[DFT-r2SCAN] zirconium orthogermanate in I41/amd, -1% biaxial strain parallel to (001): strain-induced change in total energy = 2.686 meV/atom, average in-plane normal stress (+ tensile, − compressive) = -3.715 GPa
[r2SCAN and r2SCAN+rVV10] AgAlTeS in Cc (remark: signs depend on the cell's orientation): ionic contribution to the Pockels coefficient r42 = -0.79 pm/V, ionic contribution to the Pockels coefficient r51 = 0.87 pm/V, ionic contribution to the Pockels coefficient r13 = 0.65 pm/V, ionic contribution to the Pockels coefficient r23 = -0.43 pm/V, ionic contribution to the Pockels coefficient r53 = 0.24 pm/V, ionic contribution to the Pockels coefficient r31 = -0.06 pm/V
[DFT-r2SCAN] ZrNi4B in P6/mmm: modulus of rigidity = 96.1 GPa, Young's modulus = 250 GPa, negative ratio of transverse to axial strain = 0.30, mass density = 8.13 g/cm³, modulus of hydrostatic compression = 211 GPa, A^U = 0.11
[DFT-r2SCAN] Hf3Ti2In4 in C2/m: enthalpy of formation = -0.21 eV per atom
[DFT-HSE06] TaFe4Zn in F-43m, neutral Ta vacancy, 24-atom cell: density of states N(E) averaged over approximately E_F ± 0.4 eV = 0.473 states/eV per atom, spin polarization near the Fermi level = -27.64 %, net spin magnetic moment per cell = 39.02 Bohr magnetons, maximum spin magnetic moment on a single atom = 2.883 Bohr magnetons
[DFT-r2SCAN] Ca3Pd3In in Cmcm: avg. Bader charge (Ca) = 1.36 e, avg. Bader charge (Pd) = -1.31 e, avg. Bader charge (In) = -0.15 e
[SevenNet-0 (machine-learned potential)] Co2PtCu2 in R-3m: enthalpy of formation = 0.11 eV per atom
[r2SCAN+rVV10] C18H12BrN5O in P-1: electron effective mass m_e* (8° off the b-axis) = 6.3 m_e, m_e* at 2° from the ab-plane normal = 12 m_e, CB effective mass m_e* at 9° from the a* direction = 21 m_e
[DFT-HSE06] Ag2Mn2NpS6 in C2/m: computed E_gap = 0.44 eV
[r2SCAN+rVV10 with the gap of HSE06, with independent particles] BiSbTe2S in R3m: thin-film extinction coefficient (k) at λ = 193 nm = 1.37, optical constant n of the film at a wavelength of 193 nm = 0.82
[DFT-r2SCAN] Ti5Nb2Mo5 in C2/m: electric field gradient V_zz at Nb = 2.91 ×10²¹ V/m², EFG asymmetry (Nb) = 0.34, modulus of the niobium nuclear quadrupole coupling e²Qq/h = 22.5 MHz, highest-frequency Nb NQR line = 3.72 MHz
[r2SCAN+rVV10] Pb2O3(10-1)/SrBiO3(010) interface: ideal work of separation = 1.42 J/m², minimum interfacial distance = 2.18 angstrom, interface dipole potential = 0.280 eV
[DFT-r2SCAN] Ni2PtIn in P4/mmm: bulk modulus B_0 = 184 GPa
[DFT (LDA)] 2H-tungsten telluride, under 2 GPa: electron effective mass = 0.35 m_e
[r2SCAN with HSE06 band edges] PtSi3As2 in P1, H_i, in the growth limit that most favours this defect: defect formation energy of the +1 charge state for E_F at the valence band edge = 0.78 eV, defect formation energy of the 0 charge state for E_F at the valence band edge = 1.53 eV, defect formation energy of the -1 charge state for E_F at the valence band edge = 2.31 eV
[DFT-r2SCAN] Cu9O2(PO4)4(OH)2 (0 1 -1) surface in P-1, terminated by O over Cu: computed energy gap at the surface = 0.41 eV
[PET-OMat-S (machine-learned potential)] Mg2CdHgZn2Te6 in P2, +2.4% (001) biaxial strain, out-of-plane dimension fixed (remark: without LO-TO splitting): highest-frequency Γ mode without LO–TO splitting = 235 cm⁻¹
[DFT (LDA)] antifluorite dimagnesium silicide: lowest optical-branch frequency at the BZ center (negative for an imaginary mode) = 264.4 cm⁻¹
[DFT-r2SCAN] MgIr2Al2 in P4/mbm: 450 nm reflectance = 53 %, 550 nm reflectance = 53 %, 633 nm reflectance = 54 %, 650 nm reflectance = 54 %
[r2SCAN+rVV10] K2AuP in Cmcm, at 300 K: median phonon MFP for thermal transport = 11 nm, median phonon group velocity (heat-carrying modes) = 1.5 km s⁻¹, median phonon scattering time for heat-carrying modes = 6.8 ps
[DFT-r2SCAN] Mg6NbO8 in Pmma: enthalpy of formation = -2.90 eV per atom
[DFT-r2SCAN] Ca3Ir2Ge2 in Pbcm: mean Ca Bader volume = 14.2 Å^3, mean Ir Bader volume = 28.9 Å^3, mean Ge Bader volume = 25.3 Å^3
[DFT-r2SCAN] ZnInPO in Pmc21: length of lattice vector a = 3.886 angstrom, b-axis lattice constant = 6.203 angstrom, unit-cell parameter c = 5.891 angstrom, mass density = 5.312 g/cm³, average nearest-neighbor distance = 2.156 angstrom, shortest bond length from P to its first coordination sphere = 2.296 angstrom
[DFT-r2SCAN] BaCu2O3 in Cmmm: cell volume per atom = 14.9 A^3/atom